compound; space group; system; method; remark; result; expt.
CaSr2F6; Immm; -; r2SCAN; -; "avg. on-site spring constant k of Sr 145 N/m; avg. on-site spring constant k of Ca 118 N/m; avg. on-site spring constant k of F 79 N/m"; -
AuRhV6; Pm-3; -; r2SCAN; -; "absorption cross section per particle volume (C_abs/V) for a small sphere immersed in water, 400 to 700 nm 11 μm²/μm³; absorption cross section per particle volume (C_abs/V) for a small sphere immersed in water, 700 to 1350 nm 2.7 μm²/μm³"; -
UNa2K2S4; C2/m; -; r2SCAN+rVV10; -; "convex hull distance ΔE_hull 56 meV atom⁻¹; E_coh per atom 4.03 eV atom⁻¹; mass per unit volume 3.16 g cm⁻³; formation energy with SOC -1.537 eV atom⁻¹"; -
Cs5HBr4; I4/mmm; -; r2SCAN+rVV10; -; "convex hull distance ΔE_hull 57 meV atom⁻¹; E_coh per atom 2.87 eV atom⁻¹; mass per unit volume 3.63 g cm⁻³"; -
Al4NiFe3; P4/mmm; -; r2SCAN; -; "interband imaginary permittivity ε″ at 0.5 eV 75; interband imaginary permittivity ε″ at 0.75 eV 64; interband imaginary permittivity ε″ at 1 eV 42; interband imaginary permittivity ε″ at 1.25 eV 30; interband imaginary permittivity ε″ at 1.5 eV 24; interband imaginary permittivity ε″ at 2 eV 20"; -
BiInSr4; Pmmn; -; r2SCAN; -; "absorption cross section per particle volume (C_abs/V) for a small sphere immersed in water, 400 to 700 nm 19 μm²/μm³; absorption cross section per particle volume (C_abs/V) for a small sphere immersed in water, 700 to 1350 nm 5.4 μm²/μm³"; -
ZnC; P6_3/mmc; -; r2SCAN+rVV10; -; "reflectivity at 450 nm 40 %; reflectivity at 550 nm 20 %; reflectivity at 633 nm 48 %; reflectivity at 650 nm 50 %"; -
Al4SiO8; C2/m; B_Si; HSE06; -; "ε(+/−) − Ev 1.50 eV; Ec − ε(+/−) 5.13 eV"; -
Sn13Ru2; P-1; -; r2SCAN; -; density of states at the Fermi level 0.39 per eV per atom; -
LuBaSi4N7; P6_3mc; -; r2SCAN; -; "dNN(Si–N) 1.71 Å; dNN(Lu–N) 2.28 Å; dNN(Ba–N) 2.98 Å"; -
ZrPd3 deposited on AlGaAs2(001); -; -; r2SCAN; -; specific interface energy γi 1.11 J/m²; -
Cu2CaGe2; I4/mmm; -; r2SCAN; -; "mass per unit volume 6.02 g cm⁻³; energy above the convex hull of competing phases -46 meV atom⁻¹; E_coh per atom 3.94 eV atom⁻¹; Fermi-level density of states 0.30 per eV per atom"; -
alpha′-gallium(III) sulfide; Cc; -; r2SCAN0; -; calculated min. direct gap 4.02 eV; band gap = 3.2 eV
Al2BaTe4; P4/nbm; -; r2SCAN+rVV10; -; "5p-projected electron count per Ba site in the occupied bands 6.0; occupied Ba 5p band centre relative to the VBM -12.88 eV; 3p-projected electron count per Al site in the occupied bands 1.8; 5s-projected electron count per Te site in the occupied bands 1.7; occupied Te 5s band centre relative to the VBM -10.24 eV; 5p-projected electron count per Te site in the occupied bands 4.7"; -
CaLaFeTaO6; Pc; at 300 K; r2SCAN+U; -; "lattice contribution to the thermal conductivity along a within one grain of size 100 nm 2.2 W/m·K; lattice contribution to the thermal conductivity along b within one grain of size 100 nm 1.9 W/m·K; lattice thermal conductivity along the c axis within a single 100 nm grain 2.2 W/m·K"; -
PrRbS2; R-3m; -; r2SCAN+rVV10; 4f levels left out; "rate of change of the band gap with pressure -41.6 meV/GPa; calculated ∂Eg/∂(ln V) 1.82 eV; calculated aV (lowest direct gap) 2.19 eV; K 43.8 GPa"; -